DFT results

With DFT (r2SCAN), we obtain for tetragonal ZnMgTi2Sc4N2 (I4/mmm, #139) (remark: doubtful: the cell and its end members may not have kept one structure) an energy of mixing from Sc2TiZnN and Sc2TiMgN in the P4/mmm structure of 11.30 meV/atom.
With r2SCAN+rVV10, we obtain for cubic rubidium hexabromoantimonate(IV) (Fm-3m, #225) a states at the Fermi level per eV per atom of its element (Sb 5s) of 0.77, a states at the Fermi level per eV per atom of its element (Sb 5p) of 0.012 and a states at the Fermi level per eV per atom of its element (Br 4p) of 0.37.
With DFT (r2SCAN), we obtain for LiAcZr2N4 (Cmcm) a computed band gap of 0.4 eV.
With GW (G0W0 from HSE06), we obtain for rhombohedral RhRbTe2 (R-3m, #166) a computed band gap of 1.7 eV.
With r2SCAN+rVV10, we obtain for K4TlBr5 (I4/m) a mean Bader charge (K) of 0.84 e, a mean Bader charge (Tl) of 0.66 e and a mean Bader charge (Br) of -0.80 e.
With DFT (r2SCAN), we obtain for cubic InZnSc2 (Fm-3m, #225) (using the Sc2ZnAl cell parameters) an electron-phonon coupling constant λ of 0.179 and an electrons' mean free path at 300 K of 7.163 nm.
With hybrid DFT (HSE06), we obtain for MgGaSiN3 (Cc) a computed smallest direct gap of 5.108 eV and a hole mass (harmonic mean over directions) of 1.233 m_e.
With DFT (r2SCAN), we obtain for monoclinic Mo2Sc2C3 (C2/m, #12) a mean Bader basin volume (Sc) of 10.1 Å³, a mean Bader basin volume (Mo) of 16.0 Å³ and a mean Bader basin volume (C) of 13.1 Å³.
Calculations on tetragonal CdMgSe2 (P-4m2, #115) ((001) biaxial strain, ε = -2.4%) with hybrid DFT (HSE06) yield a computed smallest direct gap of 2.464 eV.
Calculations on orthorhombic ZnAg7Mg2Sb2 (Cmmm, #65) with DFT (r2SCAN) yield a wavelength (dip in reflectance) of 460 nm and a reflectance (dip in reflectance) of 51 %.
With DFT (r2SCAN), we obtain for H-type lanthanum disilicate a bulk modulus of 89 GPa.
Calculations on Nb substituting for Mo in β-magnesium molybdate (crystallographic site 4i, (x, y, z) = (0.27, 0, 0.91)) with r2SCAN with HSE06 band edges yield a transition level above valence band (0/-1) of 2.02 eV and a transition level below conduction band (0/-1) of 3.17 eV.
With BEEF-vdW, we obtain for Co5PtCu (I4mm) (+2.25% shear strain between [110] and [001]) a net moment of 1.2 μB per atom.
With r2SCAN+D3(BJ)-ATM, we obtain for rhombohedral IrAgCuBr6 (R3, #146) a density of states within about 0.2 eV of the Fermi level of 0.695 states/eV per atom.
With DFT (r2SCAN), we obtain for trigonal In3AuPd2 (P-3m1, #164) a density of 11.38 g/cm³, a mean distance to the nearest neighbour of 2.803 Å, a lattice constant a of 4.664 Å, a lattice constant c of 5.842 Å and a mean distance from the Au site to its 8 nearest neighbours of 2.880 Å.
Calculations on NbPd6Au5 (Cmmm) with DFT (r2SCAN) yield a mean Bader charge (Nb) of 1.62 e, a mean Bader charge (Pd) of -0.09 e and a mean Bader charge (Au) of -0.21 e.